According to r2SCAN+rVV10, Ba3CaS4 (space group Cmmm) has an ω_max of 286 cm⁻¹, a frequency of the highest longitudinal optical (LO) mode at the Γ point of 286 cm⁻¹, a phonon band centre of 144 cm⁻¹, a Debye temperature from the mean phonon frequency of 277 K, a largest frequency gap in the phonon band structure of 0 cm⁻¹ and an E_ZPE of 26.8 meV atom⁻¹.
At the DFT-r2SCAN level, Ca2F2O2 (space group C2/m) shows an ω_max of 898 cm⁻¹, a phonon band centre of 299 cm⁻¹, a Debye temperature from the mean phonon frequency of 573 K, a largest frequency gap in the phonon band structure of 390 cm⁻¹, an E_ZPE of 55.6 meV atom⁻¹ and a specific isochoric heat capacity c_v at T = 298 K of 0.831 J g⁻¹ K⁻¹.
At the DFT-r2SCAN level, Ag3Pt (space group Pm-3m) shows an ω_max of 186 cm⁻¹, a phonon band centre of 114 cm⁻¹, a Debye temperature from the mean phonon frequency of 219 K, a largest frequency gap in the phonon band structure of 0 cm⁻¹, an E_ZPE of 21.3 meV atom⁻¹ and a specific isochoric heat capacity c_v at T = 298 K of 0.187 J g⁻¹ K⁻¹.
According to r2SCAN+U, MnO6PdSr2 (space group R-3) (remark: may be too low, without LO-TO splitting) has an ω_max of 679 cm⁻¹.
At the DFT-r2SCAN level, AsCa2O7V (space group Cm) shows an ω_max of 991 cm⁻¹, a frequency of the highest longitudinal optical (LO) mode at the Γ point of 991 cm⁻¹, a phonon band centre of 386 cm⁻¹, a Debye temperature from the mean phonon frequency of 741 K, a largest frequency gap in the phonon band structure of 298 cm⁻¹ and an E_ZPE of 71.8 meV atom⁻¹.
At the DFT-r2SCAN level, YIrSi (space group Pnma) shows an ω_max of 378 cm⁻¹, a phonon band centre of 191 cm⁻¹, a Debye temperature from the mean phonon frequency of 366 K, a largest frequency gap in the phonon band structure of 56 cm⁻¹, an E_ZPE of 35.4 meV atom⁻¹ and a specific isochoric heat capacity c_v at T = 298 K of 0.222 J g⁻¹ K⁻¹.
At the DFT-r2SCAN level, double perovskite O6SbScSr2 (space group P2_1/c) shows an ω_max of 779 cm⁻¹, a phonon band centre of 326 cm⁻¹, a Debye temperature from the mean phonon frequency of 626 K, a largest frequency gap in the phonon band structure of 89 cm⁻¹, an E_ZPE of 60.6 meV atom⁻¹ and a specific isochoric heat capacity c_v at T = 298 K of 0.452 J g⁻¹ K⁻¹.
At the DFT-r2SCAN level, Li2Cu2O(SO4)2 (space group P42) shows an ω_max of 1234 cm⁻¹, a phonon band centre of 469 cm⁻¹, a Debye temperature from the mean phonon frequency of 900 K, a largest frequency gap in the phonon band structure of 310 cm⁻¹, an E_ZPE of 87.3 meV atom⁻¹ and a specific isochoric heat capacity c_v at T = 298 K of 0.719 J g⁻¹ K⁻¹.
At the r2SCAN+rVV10 level, CaHPO4·2H2O (space group Cc) shows an ω_max of 3637 cm⁻¹, a frequency of the highest longitudinal optical (LO) mode at the Γ point of 3637 cm⁻¹, a phonon band centre of 922 cm⁻¹, a Debye temperature from the mean phonon frequency of 1769 K, a largest frequency gap in the phonon band structure of 1281 cm⁻¹ and an E_ZPE of 171.5 meV atom⁻¹.
According to DFT-r2SCAN, GeHfNi (space group F-43m) has an ω_max of 274 cm⁻¹, a frequency of the highest longitudinal optical (LO) mode at the Γ point of 274 cm⁻¹, a phonon band centre of 184 cm⁻¹, a Debye temperature from the mean phonon frequency of 352 K, a largest frequency gap in the phonon band structure of 19 cm⁻¹ and an E_ZPE of 34.2 meV atom⁻¹.
At the r2SCAN+rVV10 level, Ba4TeSeS2 (space group P2/m) shows an ω_max of 231 cm⁻¹, a frequency of the highest longitudinal optical (LO) mode at the Γ point of 231 cm⁻¹, a phonon band centre of 109 cm⁻¹, a Debye temperature from the mean phonon frequency of 210 K, a largest frequency gap in the phonon band structure of 0 cm⁻¹ and an E_ZPE of 20.4 meV atom⁻¹.
At the r2SCAN+rVV10 level, Al2BiTe4 (space group P4/nnc) shows an ω_max of 371 cm⁻¹, a phonon band centre of 145 cm⁻¹, a Debye temperature from the mean phonon frequency of 279 K, a largest frequency gap in the phonon band structure of 110 cm⁻¹, an E_ZPE of 27.0 meV atom⁻¹ and a specific isochoric heat capacity c_v at T = 298 K of 0.213 J g⁻¹ K⁻¹.
According to DFT-r2SCAN, MgO3Pb (space group R3c) has an ω_max of 613 cm⁻¹, a frequency of the highest longitudinal optical (LO) mode at the Γ point of 613 cm⁻¹, a phonon band centre of 339 cm⁻¹, a Debye temperature from the mean phonon frequency of 650 K, a largest frequency gap in the phonon band structure of 49 cm⁻¹ and an E_ZPE of 63.0 meV atom⁻¹.
According to r2SCAN+U, MgMn2O6Sn (space group R3) has an ω_max of 642 cm⁻¹, a phonon band centre of 368 cm⁻¹, a Debye temperature from the mean phonon frequency of 706 K, a largest frequency gap in the phonon band structure of 17 cm⁻¹, an E_ZPE of 68.5 meV atom⁻¹ and a specific isochoric heat capacity c_v at T = 298 K of 0.543 J g⁻¹ K⁻¹.
At the DFT-r2SCAN level, CaO9Ti4 (space group P4/n) shows an ω_max of 1035 cm⁻¹, a frequency of the highest longitudinal optical (LO) mode at the Γ point of 1035 cm⁻¹, a phonon band centre of 397 cm⁻¹, a Debye temperature from the mean phonon frequency of 761 K, a largest frequency gap in the phonon band structure of 150 cm⁻¹ and an E_ZPE of 73.8 meV atom⁻¹.
According to r2SCAN+rVV10, SnN2Se2 (space group C2/m) has an ω_max of 2401 cm⁻¹, a phonon band centre of 266 cm⁻¹, a Debye temperature from the mean phonon frequency of 511 K, a largest frequency gap in the phonon band structure of 2136 cm⁻¹, an E_ZPE of 49.6 meV atom⁻¹ and a specific isochoric heat capacity c_v at T = 298 K of 0.370 J g⁻¹ K⁻¹.